DFT results

Q: What does r2SCAN+rVV10 with HSE06 band edges give for a vacant tellurium site in tetragonal Rb5LiO2Te (P4/mmm) (remark: further charges may be stable)?
A: The zero-phonon line for electron capture in charge state +2 is 1.39 eV, the lattice relaxation energy for electron capture by the +2 charge state is 0.48 eV, the mean phonon energy Eph for capture of an electron by the +2 charge state is 17 meV, the lower bound on the Huang–Rhys factor S for electron capture in charge state +2 is 27.9, the classical barrier for electron capture by multiphonon emission at a center of charge +2 is 0.42 eV and the PL band maximum ħω_max for radiative capture of a CBM electron in charge state +2 is 0.90 eV.

Task: estimate the r2SCAN result for hexagonal Sc7Hg4B12(0001) surface (P-6m2).
Answer: γ_surf 0.34 J/m2

Q: What does r2SCAN give for triclinic ordered Hf0.875Zr0.125O2 (P-1) (at T = 600 K)?
A: The grain-interior phonon thermal conductivity parallel to a at 100 nm grain size is 4.1 W m-1 K-1, the single-grain lattice thermal conductivity κl (b axis, 100 nm grain) is 4.2 W m-1 K-1 and the grain-interior phonon thermal conductivity parallel to c at 100 nm grain size is 3.9 W m-1 K-1.

Task: estimate the rev-vdW-DF2 result for trigonal WMo2O8 (P-3m1) (under biaxial strain of +1% in the (001) plane).
Answer: c lattice constant 6.001 Å, crystal density 4.889 g/cm3, mean nearest-neighbour (NN) spacing 1.801 Å, distance from tungsten to the closest atom in its first coordination shell 1.948 Å, longest W–X distance (X = first-shell neighbor) 1.948 Å and out-of-plane strain normal to (001) -2.052 %

Task: estimate the r2SCAN result for hexagonal Zr6RhSn2 (P-62m).
Answer: ρλ product along the least favorable axis 30.2 ×10⁻¹⁶ Ω m²

Task: estimate the LDA result for tetragonal VCo2Zn (P4/mmm) (shear strain of +4.5% between the [110] and [001] directions).
Answer: lowest optical phonon frequency at Γ (imaginary shown as negative) 181.3 cm-1

Q: What does r2SCAN give for orthorhombic Sc3Hf4Co4Cu3Sn3Sb4 (Imm2)?
A: The total magnetic moment per atom is 0.00 μB per atom.

Task: estimate the r2SCAN result for γ-H4NBr (P4/nmm).
Answer: calculated Eg 5.01 eV

Q: What does r2SCAN give for orthorhombic RbAuS (Cmcm)?
A: The total magnetic moment per atom is 0.00 μB per atom.

Q: What does r2SCAN give for orthorhombic Y3NS3 (Pnma) (at T = 600 K)?
A: The upper cut-off frequency enclosing 50% of the integrated spectral thermal conductivity κ(ω) is 58 cm-1 and the upper cut-off frequency enclosing 90% of the integrated spectral thermal conductivity κ(ω) is 213 cm-1.

Task: estimate the MS0 result for tetragonal BaPtZn2Ge (I4mm).
Answer: DOS within ~0.2 eV of EF 0.416 states/eV per atom

Task: estimate the r2SCAN result for AlPd2Cu (Fm-3m).
Answer: enthalpy of formation -0.63 eV/atom

Q: What does r2SCAN give for NiAu3As8 (R-3) (remark: metallic, and in good metals electrons carry most of the heat)?
A: The B/G is 2.26, the longitudinal acoustic velocity is 4.34 km/s, the shear wave velocity is 2.29 km/s, the average sound velocity is 2.56 km/s, the Debye temp. is 285 K and the glass limit of κ_lat is 0.69 W m-1 K-1.

Q: What does r2SCAN+U give for tetragonal TlPuF4 (P4/mmm)?
A: The total magnetic moment per atom is 0.00 μB per atom.

Task: estimate the PET-OMat-S (machine-learned potential) result for hexagonal NbMo3Co3 (P-6m2) (-2.25% [11-20] uniaxial strain).
Answer: average volume per atom 13.5 Å³/atom

Q: What does r2SCAN+SOC give for free holes in orthorhombic BaNiC2 (Amm2) (remark: The undoped crystal's own electrons and holes change the coefficient by 10 μV/K or more up to 10¹⁸ per cm³ at 300 K, up to 10²⁰ at 600 K and up to 10²⁰ at 900 K, and the second set's often at heavier doping and lower temperature too. Those values, of which some even have their sign reversed, hang on the gap, and on giving electrons and holes the same relaxation time. r2SCAN usually makes a gap too narrow. HSE06 gives these bands a gap of 0.77 eV)?
A: The peak relaxation-time-normalized power factor at 300 K is 9.7 ×10¹⁰ W/(m K² s), the peak relaxation-time-normalized power factor at 600 K is 29 ×10¹⁰ W/(m K² s) and the peak relaxation-time-normalized power factor at 900 K is 47 ×10¹⁰ W/(m K² s).

Task: estimate the r2SCAN result for tetragonal Nb2FePt (P4/mmm).
Answer: plasma energy ħω_p 5.17 eV, rms Fermi velocity ⟨v_F²⟩^(1/2) 4.93 ×10⁵ m/s, figure of merit ρ0λ 9.69 ×10⁻¹⁶ Ω m², lowest plasma frequency ωp 4.38 eV, largest principal value of ωp 5.52 eV and product of bulk resistivity and mean free path (ρ0λ) along the optimal axis 8.40 ×10⁻¹⁶ Ω m²

Task: estimate the r2SCAN+U shifted to the HSE06 gap result for Zr11VO24 (Pmm2).
Answer: long-wavelength index of refraction 2.14, ion-clamped dielectric constant 4.56, 589 nm refractive index 2.18, birefringence Δn at long wavelengths 0.103, refractive-index anisotropy at 589 nm 0.111 and reciprocal dispersive power 41

Task: estimate the r2SCAN+rVV10 result for monoclinic Tl3ErSc2Te6 (C2/m) (remark: 4f levels left out).
Answer: calculated Eg 0.34 eV

Task: estimate the MACE-MPA-0 (machine-learned potential) result for orthorhombic La2NiSn (Pnma).
Answer: enthalpy of formation -0.62 eV/atom

Q: What does r2SCAN+U give for monoclinic CsNa2MoF6 (P21/c)?
A: The electron mass parallel to the b-axis is 0.55 m0, the electron effective mass me* at 7° from the (001) normal is 0.57 m0 and the me* (7° from [100]) is 0.61 m0.

Q: What does Boltzmann equation in r2SCAN give for rhombohedral BiAlO3?
A: The ratio of coherence conductivity κc to total lattice thermal conductivity κL at 300 K (BTE with the r2SCAN functional) is 12.04 %, the lattice thermal conductivity anisotropy κ_max/κ_min at 300 K (r2SCAN) is 1.09, the lattice thermal conductivity along the least conductive direction at 300 K (r2SCAN) is 4.66 W m-1 K-1, the mean phonon Γ/ω (r2SCAN, 300 K) is 3.7 % and the average lattice thermal conductivity at 300 K from the Boltzmann transport equation with r2SCAN is 4.80 W m-1 K-1.

Q: What does HSE06 give for orthorhombic BAl2N3 (Cmc21)?
A: The calculated Eg is 6.05 eV.

Q: What does PBEsol give for cubic Rh7Ga (Fm-3m)?
A: The lowest optical phonon frequency at Γ (imaginary shown as negative) is 115.8 cm-1, the electron-phonon coupling parameter is 0.365 and the electron mean free path at 300 K is 6.836 nm.

Task: estimate the HSE06 result for monoclinic Y6CoTe5 (C2/m).
Answer: calculated smallest direct gap 0.19 eV

Task: estimate the r2SCAN result for tetragonal EuHBr (P4/nmm) (at T = 300 K).
Answer: grain-interior phonon thermal conductivity parallel to a at 100 nm grain size 2.9 W m-1 K-1, single-grain lattice thermal conductivity κl (b axis, 100 nm grain) 2.9 W m-1 K-1 and grain-interior phonon thermal conductivity parallel to c at 100 nm grain size 1.4 W m-1 K-1

Q: What does optB88-vdW give for H3SBr (R3m) (+1.5% uniaxial strain along [1-100])?
A: The lowest optical phonon frequency at Γ (imaginary shown as negative) is 120.8 cm-1.

Q: What does r2SCAN+D3(BJ)-ATM give for hexagonal AlHfZn4 (P6/mmm)?
A: The calculated Eg is 0.00 eV.

Task: estimate the r2SCAN result for orthorhombic ErRuSi (Pnma).
Answer: rigidity modulus 59.9 GPa, Young's modulus (Y) 158 GPa, Poisson ratio (ν) 0.32, crystal density 9.43 g/cm3, K 146 GPa and universal anisotropy 0.57

Task: estimate the r2SCAN shifted to the HSE06 gap result for orthorhombic Nd2Cu2O5 (Pbam).
Answer: na(589 nm) 2.49, b-axis refractive index at 589 nm 2.36 and c-axis refractive index at 589 nm 2.73

Q: What does r2SCAN+rVV10 give for monoclinic AgRhCl4 (C2/m)?
A: The electron mass parallel to the b-axis is 0.69 m0 and the electron effective mass me* along the a direction is 3.5 m0.

Q: What does HSE06 give for a hydrogen interstitial next to a vacant magnesium site in B1 MgO?
A: The magnetic moment (q = +1) is 2 Bohr magnetons, the magnetic moment (q = 0) is 1 Bohr magnetons, the magnetic moment (q = -1) is 0 Bohr magnetons and the magnetic moment (q = -3) is 0 Bohr magnetons.